Simulation summary

orthorhombic ruthenium monoboride [Immm], (010)-oriented surface, slab thickness = 4.9 Å; DFT-r2SCAN; E_surf 3.24 J/m^2
orthorhombic barium zirconate [Imma], (010)-oriented surface; r²SCAN+rVV10; E_surf 1.36 J/m^2
monoclinic ZrY5Sb6 [C2/m], (010)-oriented surface, slab thickness = 19.3 Å; r²SCAN+SOC (remark: doubtful: it includes the strain energy of another functional's geometry); E_surf 1.10 J/m^2
rhombohedral GaAcN [R-3m], (10-11)-oriented surface; r²SCAN+rVV10; E_surf 1.22 J/m^2
cubic LaAlO3 [Pm-3m], (210) surface; DFT-r2SCAN; E_surf 1.71 J/m^2
trigonal TaTiC [P3m1], (10-11)-oriented surface; DFT-r2SCAN; E_surf 2.27 J/m^2
CdGeN2 [I-42d], (001) surface, ending in half a plane of N over CdGe; DFT-r2SCAN; E_surf 2.48 J/m^2
tetragonal AlFe8TaHf2 [P-4m2], (100)-oriented surface; DFT-r2SCAN; E_surf 2.49 J/m^2
cubic MoW3 [Pm-3n], (210)-oriented surface; DFT-r2SCAN; E_surf 3.54 J/m^2
monoclinic Ag2SrSiSe2S2 [C2], (10-1)-oriented surface, Se termination above S; DFT-r2SCAN; E_surf 0.28 J/m^2
rhombohedral Ga2ZnPdSc4 [R-3m], (11-20)-oriented surface, slab thickness = 9.3 Å; DFT-r2SCAN; E_surf 1.35 J/m^2
CrPSe3 [P21/m], (001) surface, ending in PSe over 2 Se; r²SCAN+rVV10; E_surf 0.16 J/m^2